DFT results

r2SCAN run on Cd2 Mg1 S3(110) (space group Cmc21, #36), Cd2S2 termination above MgCdS2, from the bulk band edges finished: surface electron affinity (EA) = 4.20 eV
r2SCAN run on SrMgCu (space group C2/m) finished: L* = 84, a* = 3, color parameter b* = 5, C*ab = 6
HSE06 + spin-orbit coupling run on hexagonal SrAl2O4 (space group P63, #173), p-type carriers finished: peak τ-scaled power factor σS²/τ at room temperature = 4.9 ×10¹⁰ W/(m K² s)
r²SCAN+rVV10 with HSE06 band edges run on ZnAl2Se4(100)/InN(10-10) finished: valence band offset ΔEv (positive if lower in the substrate) = -0.24 eV, conduction band offset ΔEc (positive if lower in the substrate) = 2.31 eV
r²SCAN+rVV10 run on beta-SnSe (space group Cmcm) finished: electron m* (∥ b) = 0.073 mₑ, c-axis electron effective mass = 0.77 mₑ, electron effective mass along [100] = 1.4 mₑ
r2SCAN run on Ir1 Ni1 O6 Pt1(0001) (space group P-31c, #163), a half-occupied layer of Ni termination above 3 O finished: specific surface energy = 0.66 J m⁻²
r2SCAN run on Pd1 Ti2 V1(101) (space group P4/mmm, #123), a half-occupied layer of V termination above Ti finished: specific surface energy = 2.16 J m⁻²
HSE06 run on Ho2 Te3 (space group Fddd, #70) (remark: 4f levels left out) finished: computed minimum direct energy gap = 1.07 eV, computed SOC-corrected band gap = 0.75 eV, computed minimum vertical band gap in the presence of SOC = 0.75 eV
r2SCAN run on Al2 Au1 Sc1 (space group Cmcm, #63) finished: σ_abs/V for a small spherical nanoparticle in water at λ = 400–700 nm = 15 μm²/μm³, σ_abs/V for a small spherical nanoparticle in water at λ = 700–1350 nm = 5.9 μm²/μm³
r2SCAN run on Ba1 Ga2 Ir1 Pt1 (space group P4/nmm, #129) finished: stiffness coefficient c11 = 151 GPa, stiffness coefficient c12 = 68.2 GPa, stiffness coefficient c13 = 71.9 GPa, stiffness coefficient c33 = 119 GPa, stiffness coefficient c44 = 40.0 GPa, stiffness coefficient c66 = 34.0 GPa
r²SCAN shifted to the HSE06 gap run on Zr2ON2 (space group P1) finished: lowest photon energy with direct absorption coefficient α_dir ≥ 1 μm⁻¹ = 3.41 eV, computed E_onset − Eg = 0.65 eV, lowest photon energy with direct absorption coefficient α_dir ≥ 10 μm⁻¹ = 3.82 eV, α_direct at λ = 589 nm = 0.00 per μm, limiting efficiency of a 0.5-micrometre-thick solar cell based on the direct absorption spectrum = 2.6 %
r2SCAN run on Bi4 Cu3 O14 V2 (space group P-1, #2) finished: number of 3d electrons per vanadium atom in filled states = 3.0, DOS-weighted average of E − E_VBM over occupied V 3d states = -4.04 eV, number of 2p electrons per oxygen atom in filled states = 4.9, DOS-weighted average of E − E_VBM over occupied O 2p states = -3.33 eV
r2SCAN run on Hf1 N1 Ti1 (space group Pmn21, #31) finished: L* = 75, a* = 0.00, color parameter b* = -1, C*ab = 1
r2SCAN run on Au1 Ga1 Sn1 (space group F-43m, #216), Mössbauer signal from 197Au nuclei finished: Mössbauer quadrupole splitting of gold = 0.00 mm/s
r²SCAN+rVV10 run on Pnnm Pd2B(101) on Pcca BiGaO3(001) (remark: this method failed a lab check: work of separation) finished: work of interfacial separation = 1.77 J m⁻²
r2SCAN run on Fe1 Pt3 V1 (space group C2/c, #15) finished: V spin moment magnitude (with SOC) = 1.33 μ_B, Fe spin moment magnitude (with SOC) = 3.28 μ_B, Pt spin moment magnitude (with SOC) = 0.20 μ_B, net spin moment with SOC = 2.28 μB per formula unit
SCAN run on Al5 Ni4 Pt1 (space group P4/mmm, #123) finished: DOS within ~0.2 eV of EF = 0.399 states/eV per atom
SevenNet-l3i5 (machine-learned potential) run on Ru3 W1 (space group P63/mmc, #194) finished: lowest optical-branch frequency at the BZ center (negative for an imaginary mode) = 55.95 cm^-1
r2SCAN run on Fe1 Ga1 Mn1 Nb1 (space group F-43m, #216) finished: ⟨q_Bader⟩(Nb) = 0.60 e, ⟨q_Bader⟩(Mn) = 0.07 e, ⟨q_Bader⟩(Fe) = -0.24 e, ⟨q_Bader⟩(Ga) = -0.43 e
PBEsol run on Cd2 Hg1 Se4 Zn1 (space group Cm, #8), (001) in-plane biaxial strain of -1.6% finished: lowest optical-branch frequency at the BZ center (negative for an imaginary mode) = 20.91 cm^-1
r²SCAN+rVV10 run on amorphous Sn23.1Ga9.7Mg3.2O64 (remark: a learned potential made the glass; this method failed its lab check; its conductivities tend to be low) finished: κAF(100 K) = 0.437 W m-1 K-1, κAF(150 K) = 0.590 W m-1 K-1, κAF(200 K) = 0.697 W m-1 K-1, κAF(250 K) = 0.772 W m-1 K-1, κAF(400 K) = 0.891 W m-1 K-1, κAF(500 K) = 0.927 W m-1 K-1
r²SCANh run on CuCrSbO6 (space group P42nm) finished: net magnetic moment μ = 0.00 μB per atom
r2SCAN run on C2 Ti1 V2 (space group R-3m, #166) finished: shear modulus = 140 GPa, Young's modulus = 351 GPa
r2SCAN run on KRbAl2S4 (space group Pm) finished: direction-averaged hole mass mh (harmonic mean) = 3.046 mₑ, maximum zone-centre phonon frequency ω_max of the modelled cell = 539.5 cm^-1